Task: estimate the r2SCAN result for Y6MgNi2 (Immm).
Answer: NN Ni–Ni separation 2.36 angstrom, shortest Y–Ni distance 2.74 angstrom and shortest Y–Mg distance 3.08 angstrom

Task: estimate the r²SCAN+rVV10 result for C6H5BF2O2 (P21/c, No. 14).
Answer: shortest H–O distance 0.97 angstrom, shortest C–H distance 1.08 angstrom, shortest B–O distance 1.36 angstrom, shortest C–F distance 1.36 angstrom and NN C–C separation 1.38 angstrom

Q: What does r2SCAN give for Pt5Ni7 (C2/m, No. 12)?
A: The NN Ni–Ni separation is 2.46 angstrom, the shortest Ni–Pt distance is 2.53 angstrom and the NN Pt–Pt separation is 2.65 angstrom.

Q: What does r²SCAN+rVV10 give for Pb3K5As3 (Pnma, No. 62)?
A: The shortest Pb–As distance is 2.76 angstrom and the shortest K–As distance is 3.18 angstrom.